Calculated properties

ordered GeTe0.8Se0.2 (space group C2/m) by r²SCAN+rVV10 => DOS at the Fermi level (SOC included) 0.002 per eV per atom
intermetallic Mg3WIr4 (space group P4/mmm) by r²SCAN => DOS at the Fermi level (SOC included) 0.15 per eV per atom, cohesion energy calculated with SO coupling 5.19 eV atom⁻¹
intermetallic Ba2Rh3PtSn4 (space group P-4m2) by r²SCAN => DOS at the Fermi level (SOC included) 0.71 per eV per atom
barium iron rhenium oxide Ba2FeReO6 (space group I4/mmm) by r²SCAN+U => DOS at the Fermi level (SOC included) 0.20 per eV per atom
ScCo4Sn (space group F-43m) by r²SCAN => DOS at the Fermi level (SOC included) 0.96 per eV per atom
intermetallic Ag6Sn (space group R-3m) by r²SCAN => DOS at the Fermi level (SOC included) 0.26 per eV per atom
YPdSn (space group P-62m) by r²SCAN => DOS at the Fermi level (SOC included) 0.55 per eV per atom
intermetallic CaPd3Pt2 (space group P6/mmm) by r²SCAN => DOS at the Fermi level (SOC included) 0.80 per eV per atom
thallium cerium tin sulfide Tl3Ce3SnS8 (space group R-3m) by r²SCAN+rVV10 => DOS at the Fermi level (SOC included) 0.79 per eV per atom
Ba6SbTe2Br3 (space group C2/m) by r²SCAN+rVV10 => DOS at the Fermi level (SOC included) 0.36 per eV per atom
hafnium rhenium silicide Hf9Re4Si (space group P6_3/mmc) by r²SCAN => DOS at the Fermi level (SOC included) 0.63 per eV per atom
Ca4ScHf3As8 (space group R-3m) by r²SCAN => DOS at the Fermi level (SOC included) 0.17 per eV per atom